Calculated properties

DFT-r2SCAN predicts that NaYbCu2F8 (I422) has a site moments (Yb) of -0.95 μB, a site moments (Cu) of 0.76 μB and a site moments (F) of 0.05 μB.
DFT-r2SCAN predicts that Ru4WV5 (P4/mmm, no. 123) has a site moments (W) of -0.12 μB.
DFT-r2SCAN gives VCoNi14 (Amm2) a site moments (V) of -0.98 μB and a site moments (Co) of 1.74 μB.
DFT-r2SCAN gives BePt2Fe (P4/mmm, no. 123) a site moments (Fe) of 3.33 μB and a site moments (Pt) of 0.23 μB.
DFT-r2SCAN predicts that Cu3Rh2Y (P6/mmm, no. 191) has a site moments (Rh) of 0.35 μB.
r2SCAN+U gives MnNiTeO6 (P4_2nm, no. 102) a site moments (Ni) of 1.66 μB and a site moments (Mn) of 2.75 μB.
r2SCAN+U gives TaPtNiO6 (P4_2nm, no. 102) a site moments (Ni) of 1.74 μB and a site moments (Pt) of 0.27 μB.
DFT-r2SCAN predicts that FeLa4OS6 (P6_3mc, no. 186) has a site moments (Fe) of 3.40 μB.
DFT-r2SCAN predicts that NpCo2Ag2S6 (C2/m, no. 12) has a site moments (Co) of 0.11 μB and a site moments (Np) of 2.86 μB.
r2SCAN+rVV10 gives C12H8CuN4O2 (P2_1, no. 4) a site moments (Cu) of 0.62 μB.
r2SCAN+rVV10 predicts that CeFrS2 (R-3m, no. 166) has a site moments (Ce) of 0.99 μB.
r2SCAN+rVV10 predicts that C22H26CuF6N6O2Si (P-1, no. 2) has a site moments (Cu) of 0.65 μB.
r2SCAN+U predicts that CoCu3O6 (Cmmm, no. 65) has a site moments (Co) of -2.12 μB.
DFT-r2SCAN predicts that PdCo8 (I4/mmm, no. 139) has a site moments (Pd) of 0.31 μB.
DFT-r2SCAN predicts that CuCeF5 (C2/c, no. 15) has a site moments (Ce) of 0.71 μB and a site moments (Cu) of 0.60 μB.
r2SCAN+U predicts that Ce2KCl4F3 (Cmmm, no. 65) has a site moments (Ce) of 0.94 μB.